Computed values

Within r²SCAN, CdBeTe$_{2}$ (I$\bar{4}$2d, #122) is found to have a n (E ⊥ c) of 2.745 and a refractive index for light polarized along the c axis of 2.652.